BaBeGe [P63/mmc]
functional: r²SCAN
volume of the conventional unit cell: 149.6 Å³
number of atoms in the cell: 6

ordered TiBr2.5I0.5 [Amm2]
functional: r2SCAN+D3(BJ)
volume of the conventional unit cell: 474.8 Å³
number of atoms in the cell: 16